Computed values

We ran r²SCAN on KRh₄Sb₁₂ [Im-3] and found that its crystal density is 7.68 g/cm³, its energy above the lowest-energy combination of other phases is -3 meV/atom, its cohesive energy E_c is 3.58 eV atom⁻¹ and its total DOS at the Fermi energy is 0.41 per eV per atom. We ran HSE on tetragonal copper nitroprusside (FeCuC₅N₆O) and found that its wavenumber of the lowest-lying optical phonon at the Brillouin zone centre (negative if imaginary) is 33.90 1/cm. When SrTiSb [I4/mmm] (on the lattice of SrScSb) is calculated with HSE, the magnetic moment per atom is 0.7 μB/atom. When Mg₂PtCu [Pmmm] is calculated with r²SCAN, the CIE L* is 89, the a* coordinate in CIELAB color space is -1, the b* is 6 and the colour coordinate C* (CIELAB) is 6. When Na₂MnP₅O₁₅ [P2₁/m] is calculated with r²SCAN+U and HSE06, the static ε_r is 6. We ran r²SCAN on RbSm₂CuS₄ [Cmcm] and found that its a-axis electron effective mass is 0.32 m_e, its electron effective mass m_e* along the b direction is 0.94 m_e and its electron effective mass along c is 2.2 m_e. When La₂Pd₄AgSi₃ [P-4m2] is calculated with r²SCAN (remark: metallic, and in good metals electrons carry most of the heat), the bulk-to-shear modulus ratio is 4.31, the longitudinal wave speed c_L is 4.53 km/s, the speed of sound (transverse waves) is 1.91 km/s, the Debye sound velocity v_D is 2.16 km/s, the T_D is 241 K and the minimum lattice thermal conductivity κ_min is 0.65 W m-1 K-1. When B₃PAsSb [P3m1] (-2.25% biaxial strain in the (0001) plane) is calculated with r²SCAN0, the computed smallest direct gap is 3.344 eV. We ran r²SCAN+rVV10 on BaAg₂SiTeSe₃ [P1] and found that its E_hull is 42 meV/atom, its cohesive energy E_c is 3.83 eV atom⁻¹, its crystal density is 5.71 g/cm³ and its SOC-corrected formation energy is -0.831 eV atom⁻¹. We ran r²SCAN on the (100) surface of TiIr [Pm-3m] (ending in half a plane of Ir over Ti) and found that its surface formation energy is 2.2 J/m^2. We ran r²SCAN+rVV10 on C14H10ClNO6 [P-1] and found that its volume is 10 Å³ per atom. When electrons in Ca4BiAsO [I4mm] is calculated with HSE06 + SOC, the Seebeck coefficient at 900 K and a carrier concentration of 1e+18 cm⁻³ is -529 μV K⁻¹, the Seebeck coefficient at 900 K and a carrier concentration of 1e+19 cm⁻³ is -334 μV K⁻¹, the Seebeck coefficient at 900 K and a carrier concentration of 1e+20 cm⁻³ is -169 μV K⁻¹ and the Seebeck coefficient at 900 K and a carrier concentration of 1e+21 cm⁻³ is -82 μV K⁻¹. When TiTaMo [Cm] is calculated with r²SCAN, the closest Mo–Mo contact distance is 2.68 Å, the shortest Ta–Mo distance is 2.70 Å and the shortest Ti–Mo distance is 2.70 Å. We ran HSEsol on Pd₃Ag₂ [P4/mmm] and found that its volume is 15 Å³ per atom. We ran GGA-PBEsol on Nb₂W₃Mo₄ [P-3m1] (-1% biaxial strain in the (0001) plane) (remark: without LO-TO splitting) and found that its maximum zone-center phonon frequency (no LO-TO splitting) is 262 1/cm. We ran r²SCAN with HSE06 band edges on K on Ba's site in 2H-BaNiO3 [P63/mmc] (remark: further charges may be stable) and found that its charge-state transition level (+1/-1) referenced to the VBM is 0.40 eV and its charge-state transition level (+1/-1) under the CBM is 2.85 eV. When M-niobium pentoxide [I4/mmm] is calculated with r²SCAN, the electron effective mass in the ab plane is 0.79 m_e and the electron effective mass along c is 0.36 m_e. As measured, Nb2O5 (α) has an electron mass of 4 m_e (oxygen-deficient, n-type, Seebeck effect). When n-type carriers in Mg₃Se₂S [Cc] is calculated with HSE06 + SOC, the Seebeck coefficient at room temperature and a carrier concentration of 1e+18 cm⁻³ is -304 μV K⁻¹, the Seebeck coefficient at room temperature and a carrier concentration of 1e+19 cm⁻³ is -128 μV K⁻¹ and the Seebeck coefficient at room temperature and a carrier concentration of 1e+20 cm⁻³ is -33 μV K⁻¹. When HgMnF₂ [R-3m] is calculated with r²SCAN+U+rVV10, the local magnetic moment on Mn is 4.28 Bohr magnetons and the local magnetic moment on F is 0.08 Bohr magnetons. When PtNi₂CuTi₄ [P4mm] is calculated with r²SCAN, the bulk modulus is 168 GPa. When CaMg₅Au₆ [P2/m] is calculated with r²SCAN, the ħω_p (intraband, unscreened) is 7.23 eV, the lowest unscreened intraband plasma energy over electric-field directions is 7.14 eV, the plasmonic quality factor −ε_1/ε_2 at 633 nm is 2.2, the total solar absorptance of an opaque surface is 15 %, the T_lum (film thickness 10 nm) is 29 % and the hyperbolic window width is 0.00 eV. We ran BEEF-vdW on ZnBi2O4 [C2/m] and found that its computed smallest direct gap is 2.326 eV. We ran r²SCAN on In₇NAs₆ [R3m] and found that its volume is 27 Å³ per atom. We ran r²SCAN on Y₂MnZrS₆ [R3] (spins parallel) and found that its volume is 23 Å³ per atom.